molybdenum diphosphide (No. 36) / r²SCAN / density 5.92 g/cm³ / energy above competing phases -21 meV/atom / cohesive energy 4.69 eV/atom / states at Fermi level 0.17 per eV per atom
AgInSiSe4 (No. 82) / r2SCAN and r2SCAN+rVV10 / highest polar longitudinal frequency 433 cm-1
BaAlNbO5 (No. 15), vacant oxygen site, at (0.2, 0.43, 0.9), Wyckoff 8f / r2SCAN with HSE06 band edges (remark: further charges may be stable) / unpaired electrons (charge +2) 0.00 / unpaired electrons (charge +1) 1
Y3Zr3RuBi2 (P-62m) / r2SCAN+rVV10 / sizes of spin moments (with spin-orbit coupling, Zr) 0.25 μB / sizes of spin moments (with spin-orbit coupling, Ru) 0.28 μB / net spin moment (with spin-orbit coupling) 2.72 μB per formula unit
Li4Zn3In (No. 115) / r2SCAN, harmonic / top of the phonon spectrum by r2SCAN 414 cm⁻¹ / lowest phonon among the waves that double the cell (negative if imaginary) by r2SCAN 54 cm⁻¹ / ratio of the lowest phonon gap's upper edge to its lower (1 if there is no gap) by r2SCAN 1.5 / root-mean-square displacement of Zn along one axis at 0 K by r2SCAN 0.0503 Å / mean frequency of Zn's vibrations by r2SCAN 116 cm⁻¹ / mean force constant of Zn by r2SCAN 60 N/m
L12 Mn3Ge (Pm-3m), dilute Ca solute / r²SCAN (remark: it replaces Mn; with a chemical potential of -0.05 eV for the replaced atom) / heat of solution from its element 1.56 eV
AgCuGa2Se4 (No. 82), 300 K / r²SCAN / lattice thermal conductivity 2.1 W/(m K) / isotopically pure lattice thermal conductivity 2.1 W/(m K) / lattice thermal conductivity in 100 nm grains 1.2 W/(m K) / lattice thermal diffusivity 1.3 mm²/s / isochoric heat capacity 1.69 MJ/(m³ K) / heat capacity weighted anharmonic linewidth percent of frequency 3.5
ScInO3 (No. 194) / r²SCAN / bulk modulus 171 GPa
Zr4PtGa (I422) / HSE (remark: doubtful: it includes the strain energy of another functional's geometry) / formation energy -0.65 eV per atom
beta-Al2TiO5 (Cmcm), N on O's site, site 4c at 0 0.24 0.25 / r2SCAN with HSE06 band edges / transition level below conduction band (+3/+2) 4.28 eV
Sc6WO12 (No. 148) / r²SCAN / static dielectric constant 30.1
V2Cl3Br3 (No. 189), cadmium on the vanadium site, 1/6 substitution / rev-vdW-DF2 / density of states within about 0.4 eV of the Fermi level 0.583 states/eV per atom / spin polarisation near the Fermi level 93.16 % / net spin moment of the cell 9.002 μB / largest spin moment on one atom 1.809 μB
HfTaCo4 (No. 216) / r²SCAN / plasma frequency 3.09 eV / rms Fermi velocity 2.44 ×10⁵ m/s / resistivity times mean free path 13.5 ×10⁻¹⁶ Ω m² / spin polarisation of current 41 %
ScTi4Pt5 (No. 123) / r²SCAN / interband ε2 (0.5 eV) 27 / interband ε2 (0.75 eV) 26 / interband ε2 (1 eV) 33 / interband ε2 (1.25 eV) 45 / interband ε2 (1.5 eV) 33 / interband ε2 (2 eV) 20
Ag2Ti4O9 (No. 12), nitrogen on the oxygen site, chemical potentials from equilibrium with the compound's decomposition products, position 4i, (x, y, z) = (0.39, 0, 0.55) / r2SCAN with HSE06 band edges (remark: further charges may be stable) / formation energy with Fermi level in mid gap 4.12 eV
VFe3Ni4 (I4/mmm) / r2SCAN+SOC / orbital moments (spins along c, V) -0.017 μB / orbital moments (spins along c, Ni) 0.030 μB / orbital moments (spins along a, V) -0.012 μB / orbital moments (spins along a, Ni) 0.030 μB